At the HSE03 level, CdHgSe$_2$ (No. 123) shows a conventional cell volume (4 atoms) of 93.36 Å³.
According to r2SCAN+rVV10, CsBiO$_2$ (No. 15) has a conventional cell volume (Z = 4) of 374.9 Å³.
At the DFT (PBEsol) level, InGa3Sb2N6 (P3m1) shows a conventional cell volume of 165.6 Å³ and a number of formula units Z of 1.
According to r2SCAN+rVV10, Cs$_3$BiSb$_6$ (No. 161) has a conventional cell volume (hexagonal axes) of 2766 Å³ and a number of formula units Z of 6.
At the PET-OMat-S (machine-learned potential) level, AcAg$_2$BSe$_3$S (No. 1) shows a conventional cell volume of 180.6 Å³ and a number of formula units Z of 1.
At the RPBE level, Zn$_3$SSe$_2$ (No. 186) shows a conventional cell volume (12 atoms) of 289.3 Å³ and a volume per atom of 24.11 Å³.
At the vdW-DF-cx level, D019 Ti$_3$In shows a conventional cell volume of 140.0 Å³ and a number of atoms in the cell of 8.
At the WC level, FeB$_4$ (No. 58) shows a conventional cell volume of 71.48 Å³ and a number of atoms in the cell of 10.
At the DFT (r2SCAN) level, AgUNbO6 (P-31c) shows a conventional cell volume (18 atoms) of 257.4 Å³ and a volume per atom of 14.30 Å³.
At the r2SCAN+D3(BJ) level, SrSnBr4 (P4/nmm) shows a conventional cell volume of 376.3 Å³, a number of atoms in the cell of 12 and a volume per atom of 31.36 Å³.
According to r2SCAN+U, BaSnVF$_6$ (No. 1) has a conventional cell volume (9 atoms) of 137.5 Å³.
According to DFT (r2SCAN), Cd$_3$HgTe$_4$ (No. 156) has a conventional cell volume of 282.8 Å³ and a number of formula units Z of 1.
At the r2SCAN+rVV10 level, ScIn$_3$Se$_6$ (No. 25) shows a conventional cell volume (Z = 8) of 2139 Å³.
At the SevenNet-l3i5 (machine-learned potential) level, CaMnSb2 (P4/nmm) shows a conventional cell volume (Z = 2) of 201.7 Å³ and a volume per atom of 25.22 Å³.
At the DFT (r2SCAN) level, AgC$_3$O$_4$N (No. 61) shows a conventional cell volume of 812.2 Å³ and a number of formula units Z of 8.
At the HSE06+D3 level, Cu3ScAl2Se6 (C2) shows a conventional cell volume of 536.2 Å³ and a number of atoms in the cell of 24.